Calculated properties

compound, space group, system, theory, film's refractive index n at 248 nm, film's extinction coefficient k at 248 nm
CuCr2O4, I41/amd, "gap: own, wavelength: 248, period: 100, width: 30, height: 150", "r2SCAN+U, with independent particles", 2.61, 0.55
inverse spinel NiFe2O4, Imma, "gap: G0W0, wavelength: 248, period: 100, width: 30, height: 150", "r2SCAN+U with the gap of VASP's G₀W₀@r2SCAN, with independent particles", 2.09, 1.23
orthorhombic Hg₂Te₃Zn, Imm2, "gap: G0W0, wavelength: 248, period: 100, width: 30, height: 150", "r2SCAN with the gap of G₀W₀@r2SCAN, with independent particles", 2.54, 1.78